Simulation summary

CON2S2 (C2/c); r2SCAN+rVV10; total magnetic moment per atom: 0.00 μ_B/atom
Ag2Ni3Mn3FePd(AsO4)2(PO4)4 (C2, #5); r2SCAN; total magnetic moment per atom: 0.00 μ_B/atom
Y2SiTe (I41/amd); HSE06; total magnetic moment per atom: 0.00 μ_B/atom
Ta3Se4 (C2/m); r2SCAN; total magnetic moment per atom: 0.00 μ_B/atom
FrRuS2 (Immm, #71); r2SCAN+rVV10; total magnetic moment per atom: 0.00 μ_B/atom
Ti7Sn (I4/mmm, #139); r2SCAN+SOC; total magnetic moment per atom: 0.08 μ_B/atom
Ho2CrO2S4 (P21/c, #14); r2SCAN+rVV10 (remark: 4f moments left out); total magnetic moment per atom: 0.22 μ_B/atom
gadolinium pyrosilicate (Gd2Si2O7) (C2/m, #12); r2SCAN; total magnetic moment per atom: 0.00 μ_B/atom
Sc8FeBi2 (Immm, #71); r2SCAN; total magnetic moment per atom: 0.00 μ_B/atom
Cs2BeO2 (P21/c, #14); r2SCAN; total magnetic moment per atom: 0.00 μ_B/atom
Co5AlIn2 (I4/mmm, #139); WC; total magnetic moment per atom: 0.63 μ_B/atom
Sc5Ge2 (C2/c, #15); r2SCAN (remark: the magnetic order is undecided); total magnetic moment per atom: 0.00 μ_B/atom
LaCrCl2F4 (I4/mmm, #139), FM ordering; PBE0; total magnetic moment per atom: 0.38 μ_B/atom
Y5Fe2Cu (I4/mcm, #140); r2SCAN; total magnetic moment per atom: 0.24 μ_B/atom
K2CuHgF6 (I4/m, #87); r2SCAN; total magnetic moment per atom: 0.10 μ_B/atom
YCo2Al (Pmma, #51); r2SCAN; total magnetic moment per atom: 0.81 μ_B/atom